Simulation summary

r²SCAN+U+rVV10 predicts that CsNiRuCl6 (P312) has an electron density of states mass of 11 m_e, an effective density of conduction states at 300 K of 8.8e+20 per cm³, a distance to the next conduction band of its spin of 1.35 eV, a hole mass of 13 m_e, a hole density of states mass of 10 m_e and an effective density of valence states at 300 K of 8.1e+20 per cm³.

Slack's formula on r²SCAN+U's elastic constants gives Fe(SeO3)F (P21/c) a lattice thermal conductivity at 300 K by Slack's formula of 2.36 W/(m K).

DFT (r2SCAN) gives Ti2V2C3 (C2/m) a bulk modulus of 218 GPa.

DFT (r2SCAN) gives Eu₃Ta₂N₆ (I4/mmm, tetragonal) an electrons per atom (filled shells, Eu 5d) of 1.2, a band centre from the Fermi level (filled shells, Eu 5d) of -3.02 eV, an electrons per atom (filled shells, Eu 4f) of 6.5, a band centre from the Fermi level (filled shells, Eu 4f) of -0.60 eV, an electrons per atom (filled shells, Ta 5d) of 2.7 and a band centre from the Fermi level (filled shells, Ta 5d) of -3.97 eV.

DFT (r2SCAN) gives Y₂Hf₂O₅S₂ (I4/mmm, tetragonal) a calculated least direct gap of 2.98 eV and a calculated band gap with spin-orbit coupling of 2.94 eV.

r²SCAN + spin-orbit coupling predicts that VCoAs (Pnma, orthorhombic) has an orbital moments (spins along c, V) of -0.007 μB, an orbital moments (spins along c, Co) of 0.017 μB, an orbital moments (spins along b, V) of -0.007 μB and an orbital moments (spins along b, Co) of 0.013 μB.

DFT (r2SCAN) predicts that the (110) facet of SnV₄S₈ (F-43m, cubic) (terminated by S (out of VS), with half a plane of S, V (out of VS), SnV₂S₄, VS, 2 S, VS and SnV₂S₄ beneath, from the bulk band edges) has a surface electron affinity of 5.22 eV.

r²SCAN+rVV10 gives CsSCN (Pnma) a mean Bader basin volume (Cs) of 37.2 Å³, a mean Bader basin volume (C) of 11.1 Å³, a mean Bader basin volume (N) of 20.7 Å³ and a mean Bader basin volume (S) of 32.8 Å³.

hybrid DFT (HSE06) gives Bi₈IrSi₇O₂₈ (P1, triclinic) a calculated band gap of 2.26 eV.

HSEsol predicts that ZnSi₃P₂ (I-4m2, tetragonal) has a volume of 19.1 Å³ per atom.

HSE06 + spin-orbit coupling predicts that mobile electrons in ordered Mg₀.₈Cd₀.₂Se (P3m1, trigonal) has a Seebeck coefficient at 900 K (doping 1e+18 per cm³) of -419 μV/K, a Seebeck coefficient at 900 K (doping 1e+19 per cm³) of -222 μV/K and a Seebeck coefficient at 900 K (doping 1e+20 per cm³) of -63 μV/K.

r²SCAN+rVV10 gives ordered Ga₀.₈₇₅Al₀.₁₂₅Sb (F-43m, cubic) a specific heat at 300 K of 0.255 J/(g K).

r²SCAN + spin-orbit coupling predicts that YPS (Pnma, orthorhombic) (remark: The undoped crystal's own electrons and holes change the coefficient by 10 μV/K or more up to 10¹⁹ per cm³ at 600 K and up to 10²⁰ at 900 K, and the second set's often at heavier doping and lower temperature too. Those values, of which some even have their sign reversed, hang on the gap, and on giving electrons and holes the same relaxation time. r2SCAN usually makes a gap too narrow. HSE06 gives these bands a gap of 0.89 eV) has a undoped conductivity over relaxation time (300 K) of 0.00024 ×10¹⁸ per Ω m s, a undoped conductivity over relaxation time (600 K) of 0.095 ×10¹⁸ per Ω m s and a undoped conductivity over relaxation time (900 K) of 0.85 ×10¹⁸ per Ω m s.

DFT (LDA) gives YHf₂Al₄ (I4/mmm, tetragonal) a density of states within about 0.2 eV of the Fermi level of 0.819 states/eV per atom.

DFT (r2SCAN) predicts that Ni₂CuSi₂ (C2/m, monoclinic) has an energy of formation of -0.37 eV per atom.

DFT (r2SCAN) gives SrLa2Ru (R3m) a plasma frequency of 1.99 eV, a rms Fermi velocity of 3.43 ×10⁵ m/s, a resistivity times mean free path of 44.0 ×10⁻¹⁶ Ω m², a lowest plasma frequency of 1.90 eV, a highest plasma frequency of 2.17 eV and a resistivity times mean free path along best axis of 37.8 ×10⁻¹⁶ Ω m².

PET-OMat-S (machine-learned potential) gives FePd₂Se₂ (Ibam, orthorhombic) a volume of 16.1 Å³ per atom.

DFT (r2SCAN) gives aluminium monofluoride (P3, trigonal) (no spin) a volume of 13.4 Å³ per atom.

r²SCAN with HSE06 band edges gives H_O in ordered Hf₀.₅Zr₀.₅O₂ (P2₁, monoclinic) (site 2a at 0.43 0.14 0.37) (remark: further charges may be stable) a zero phonon line (hole capture at charge 0) of 4.83 eV, a relaxation energy (hole capture at charge 0) of 0.93 eV, a mean phonon energy (hole capture at charge 0) of 66 meV, a lower bound on the Huang Rhys factor (hole capture at charge 0) of 14.1, a classical barrier to nonradiative capture (hole capture at charge 0) of 4.05 eV and an emission peak if radiative (hole capture at charge 0) of 3.89 eV.

DFT (r2SCAN) gives SrHfPt (P4/nmm, tetragonal) a mean Bader charge (Sr) of 1.29 e, a mean Bader charge (Hf) of 1.44 e and a mean Bader charge (Pt) of -2.72 e.

GW (G0W0@HSE06) gives Ca₂OTe (P4/nmm, tetragonal) a calculated smallest direct gap of 3.565 eV.

r²SCAN+U predicts that the (101) facet of dicalcium manganate (I4/mmm, tetragonal) (MnO-terminated, with O beneath, from the bulk band edges) has a surface ionization energy of 5.47 eV.

r²SCAN+U shifted to the HSE06 gap predicts that Na₂CoV₂O₄F₆·2H₂O (P2₁/c, monoclinic) has an onset of direct absorption at 1 per μm of 3.51 eV, a calculated onset above band gap of 0.11 eV, an onset of direct absorption at 10 per μm of 3.87 eV, a direct absorption at 589 nm of 0.00 per μm and an efficiency of an ideal solar cell 0.5 μm thick by direct absorption of 1.2 %.

r²SCAN+U predicts that Rb₂NaMnO₄ (P2₁/m, monoclinic) (at 300 K) has a lattice thermal conductivity within one 100 nm grain (a) of 0.67 W/(m K), a lattice thermal conductivity within one 100 nm grain (b) of 0.72 W/(m K) and a lattice thermal conductivity within one 100 nm grain (c) of 0.63 W/(m K).

DD-RSH-CAM gives Cᵢ in Al₃BC₃ (P6₃cm, hexagonal) a transition level above valence band (+2/+1) of 0.71 eV, a transition level below conduction band (+2/+1) of 2.20 eV, a transition level above valence band (+1/-2) of 1.39 eV, a transition level below conduction band (+1/-2) of 1.53 eV, a transition level above valence band (-2/-3) of 2.78 eV and a transition level below conduction band (-2/-3) of 0.13 eV.

r²SCAN+rVV10 predicts that a cubic Ge(110)/cubic Si(110) junction, lattice match 3 has a work of separation of 3.22 J/m² and a shortest distance across of 2.39 Å.

hybrid DFT (HSE06) gives ThP₂S₆ (P4₂/m, tetragonal) a calculated least direct gap of 3.65 eV, a calculated band gap with spin-orbit coupling of 3.49 eV and a calculated least direct gap with spin-orbit coupling of 3.66 eV.

PET-OMat-S (machine-learned potential) predicts that TaPtAl (I4mm, tetragonal) (remark: without LO-TO splitting) has a top optical phonon of 345 cm⁻¹.

DFT (r2SCAN) predicts that LaPtAs (P6₃/mmc, hexagonal) has an electrons per atom (filled shells, La 5d) of 2.0, a band centre from the Fermi level (filled shells, La 5d) of -3.29 eV, an electrons per atom (filled shells, La 4f) of 0.2, a band centre from the Fermi level (filled shells, La 4f) of -2.28 eV, an electrons per atom (filled shells, Pt 5d) of 9.0 and a band centre from the Fermi level (filled shells, Pt 5d) of -3.67 eV.

DFT (r2SCAN) gives Y₃Pt₂Ge₃ (Cmcm, orthorhombic) a mean Bader charge (Y) of 1.73 e, a mean Bader charge (Pt) of -1.57 e and a mean Bader charge (Ge) of -0.68 e.

DFT (LDA) predicts that scheelite-type AgTcO4 (I41/a) has a calculated smallest direct gap of 1.186 eV.

r²SCAN+U predicts that K₂CuNpO₆ (I4/m, tetragonal) has a shear modulus of 32 GPa and a Young's modulus of 80 GPa.